Formula  Symmetry  Functional  Principal EFG component Vzz at the K site [×10²¹ V/m²]  EFG asymmetry parameter η at the K site  K quadrupolar coupling magnitude [MHz]  max. NQR freq. (K) [MHz]  Principal EFG component Vzz at the Ca site [×10²¹ V/m²]  EFG asymmetry parameter η at the Ca site
KCaCuCl4  P21/m  r2SCAN+rVV10  -1.37  0.39  2.00  1.02  2.28  0.78